Calculated properties

Q: What does r2SCAN+rVV10 give for PdTe2 (palladium ditelluride) (space group Pnnm, no. 58)?
A: The Im ε_inter at ħω = 0.5 eV is 73, the Im ε_inter at ħω = 0.75 eV is 56, the Im ε_inter at ħω = 1 eV is 36, the Im ε_inter at ħω = 1.25 eV is 26, the Im ε_inter at ħω = 1.5 eV is 19 and the Im ε_inter at ħω = 2 eV is 14.

Task: estimate the r2SCAN result for Ag2RuLa4 (space group C2/m, no. 12).
Answer: Im ε_inter at ħω = 3 eV 11 and Im ε_inter at ħω = 5 eV 5.3

Task: estimate the r2SCAN result for Sc8C3NS4 (space group R-3m, no. 166).
Answer: Im ε_inter at ħω = 0.5 eV 0.39, Im ε_inter at ħω = 0.75 eV 0.12, Im ε_inter at ħω = 1 eV 0.06, Im ε_inter at ħω = 1.25 eV 0.08, Im ε_inter at ħω = 1.5 eV 0.73 and Im ε_inter at ħω = 2 eV 6.2

Task: estimate the r2SCAN result for Sr3ScNb2O9 (space group P-3m1).
Answer: Im ε_inter at ħω = 0.5 eV 0.50, Im ε_inter at ħω = 0.75 eV 0.12, Im ε_inter at ħω = 1 eV 0.05, Im ε_inter at ħω = 1.25 eV 0.22, Im ε_inter at ħω = 1.5 eV 0.74 and Im ε_inter at ħω = 2 eV 0.28